Calculations on Al3O3N [R-3m] with HSE yield a calculated electronic band gap of 5.9 eV.
In experiments on unstrained BiOBr (P4/nmm), the smallest direct gap is 3.0 eV (293 K, optical absorption). With GW (G0W0 from PBE), we obtain for PbFCl-type BiOBr (-3% (001) biaxial strain) a calculated minimum direct band gap of 4.261 eV and a 50th-percentile optical transition energy of 7.253 eV.
With r²SCAN, we obtain for SnGeSiO6 [P312] a pressure coefficient of the band gap dE_g/dP of 58.7 meV/GPa, a calculated ∂E_g/∂(ln V) of -14.4 eV, a calculated volume deformation potential of the minimum direct band gap of -14.0 eV and a K of 245 GPa.
With r²SCAN, we obtain for MnNb12O11 [I4/mmm] (remark: the magnetic order is undecided) a magnetic moment of 0.0 μB per atom.